Computed values

## CeS [Fm-3m]
LAK results
conventional cell volume (8 atoms): 205.2 Å³

## tetragonal Ba₄PbTe₅ [I4/mmm, no. 139]
DFT (PBEsol) results
conventional cell volume (20 atoms): 804.7 Å³

## trigonal InAl₅P₄Bi₂ [P3m1, no. 156]
r2SCAN meta-GGA results
conventional cell volume: 295.0 Å³
number of formula units Z: 1

## Ag2CuSiSSe3 [Cm]
BEEF-vdW results
conventional cell volume (16 atoms): 380.5 Å³

## trigonal CaBe₂As₂ [P-3m1, no. 164]
WC results
conventional cell volume (5 atoms): 86.80 Å³
volume per atom: 17.36 Å³

## tetragonal La₃LuO₄Cl₄ [I4mm, no. 107]
DFT (PBE) results
conventional cell volume: 460.5 Å³
number of formula units Z: 2
volume per atom: 19.19 Å³

## SrYCuS3 [Cmcm]
PET-OMat-S (machine-learned potential) results
conventional cell volume (24 atoms): 524.9 Å³

## Al2CS [I-42d]
DFT-LDA results
conventional cell volume (Z = 4): 238.2 Å³

## tetragonal AuAgIn₄ [P4/mmm, no. 123]
r2SCAN meta-GGA results
conventional cell volume (6 atoms): 143.0 Å³

## trigonal ZrMo₂CrN₄ [P3m1, no. 156]
MACE-MPA-0 (machine-learned potential) results
conventional cell volume (Z = 1): 82.41 Å³

## monoclinic WTeSe [C2/m, no. 12]
r2SCAN+rVV10 results
conventional cell volume: 287.2 Å³
number of atoms in the cell: 12
volume per atom: 23.93 Å³

## tetragonal Ta₂PdSb₃ [P-4m2, no. 115]
DFT (PBEsol) results
conventional cell volume: 119.4 Å³
number of atoms in the cell: 6

## cubic Ba₂ErPO₆ [Fm-3m, no. 225]
r2SCAN meta-GGA results
conventional cell volume: 512.6 Å³
number of formula units Z: 4
volume per atom: 12.82 Å³

## VO2 [Pnma]
DFT (PBEsol) results
conventional cell volume (12 atoms): 187.0 Å³

## tetragonal CuTi₂Sb₃ [P-4m2, no. 115]
r2SCAN meta-GGA results
conventional cell volume: 118.5 Å³
number of atoms in the cell: 6

## orthorhombic BaY₂NiO₅ [Immm, no. 71]
r2SCAN+U results
conventional cell volume (18 atoms): 246.6 Å³
volume per atom: 13.70 Å³